First-principles data

Al2Ir2Sr [P4/nmm, no. 129] was studied in r2SCAN, where its E_form equals -0.78 eV atom⁻¹. Within r2SCAN, AsSbZn [P41212, no. 92] is found to have an E_form of -0.13 eV atom⁻¹. Within BLYP, La2Ni2Zn [Immm, no. 71] (remark: doubtful: it includes the strain energy of another functional's geometry) is found to have an E_form of -0.33 eV atom⁻¹. In6Ir [P4/mmm, no. 123] was studied in r2SCAN, where its E_form equals -0.08 eV atom⁻¹. copper(II) tetrafluoroborate [C2/m, no. 12] was studied in r²SCAN+U+rVV10, where its E_form equals -2.68 eV atom⁻¹. C8H14N4O6P2 [P-1] was studied in r²SCAN+rVV10, where its E_form equals -0.61 eV atom⁻¹. LiAgSe [P63/mmc] was studied in r2SCAN, where its E_form equals -0.64 eV atom⁻¹. Within r²SCANh, CaY2O4 [Fd-3m] is found to have an E_form of -3.64 eV atom⁻¹. K2Sn2S5 [C2/c] was studied in HSE06+D3, where its E_form equals -0.93 eV atom⁻¹. Within r²SCAN+rVV10, Se3Sn [P21/m, no. 11] is found to have an E_form of -0.18 eV atom⁻¹. BrCsI2Pb [Pnma, no. 62] was studied in revTPSS, where its E_form equals -1.16 eV atom⁻¹. C12H13F3N2O4 [P21] was studied in r²SCAN+rVV10, where its E_form equals -0.49 eV atom⁻¹. Cd2Cl6CsK [Cmcm, no. 63] was studied in r²SCAN+rVV10, where its E_form equals -1.77 eV atom⁻¹. C16H16N2S4 [P-1, no. 2] was studied in r2SCAN (remark: doubtful: it includes the strain energy of another functional's geometry), where its E_form equals -0.03 eV atom⁻¹. Within r2SCAN, TiZrCN [P4/mmm] is found to have an E_form of -1.51 eV atom⁻¹. Within r2SCAN, Cu2F8Hg [P4/mcc, no. 124] is found to have an E_form of -1.57 eV atom⁻¹. Within rev-vdW-DF2, As4GeHg2Si [I-4, no. 82] is found to have an E_form of 0.06 eV atom⁻¹. Within SCAN, L12 Au3Ni [Pm-3m] is found to have an E_form of 0.08 eV atom⁻¹. Within r2SCAN, ScMo2N3 [P63/mmc] is found to have an E_form of -0.95 eV atom⁻¹. Within r2SCAN, AgBa5Zn2 [I4/mcm, no. 140] is found to have an E_form of -0.14 eV atom⁻¹. AlGa2O6Pd3 [C2/m, no. 12] was studied in vdW-DF-cx (remark: doubtful: it includes the strain energy of another functional's geometry), where its E_form equals -1.64 eV atom⁻¹. Within r2SCAN, B2FeRh4RuSc2 [P4/mbm, no. 127] is found to have an E_form of -0.79 eV atom⁻¹. scandium selenite [P63/m, no. 176] was studied in r2SCAN, where its E_form equals -1.94 eV atom⁻¹. As measured, Sc2(SeO3)3 (amorphous) has a formation enthalpy of -660.91 kcal/mol, or -2.0471 eV/atom (298 K, solution calorimetry). Within PET-OMat-S (machine-learned potential), AlMnNiRh [F-43m, no. 216] is found to have an E_form of -0.54 eV atom⁻¹. Ge3Rh4TiY2 [P-4m2, no. 115] was studied in r2SCAN, where its E_form equals -0.95 eV atom⁻¹. Within r2SCAN, MnPd6V2 [C2/m, no. 12] is found to have an E_form of -0.29 eV atom⁻¹. Within r2SCAN, Cl2EuF2Sr [P4mm, no. 99] is found to have an E_form of -3.56 eV atom⁻¹. BiCl5Sn [P21/c, no. 14] was studied in r²SCAN+rVV10, where its E_form equals -1.23 eV atom⁻¹. Within r2SCAN, silica [Imma, no. 74] is found to have an E_form of -3.00 eV atom⁻¹. Measurements on SiO2 (cristobalite) find a formation enthalpy of -909.5 kJ/mol (298 K, marked uncertain). GaLa2Pt6 [C2/m, no. 12] was studied in r2SCAN, where its E_form equals -1.04 eV atom⁻¹. Ir4ScTi2V2Y [C222, no. 21] was studied in HSE06, where its E_form equals -0.78 eV atom⁻¹. Within HSEsol, Rh2Si [Pnma, no. 62] is found to have an E_form of -0.96 eV atom⁻¹.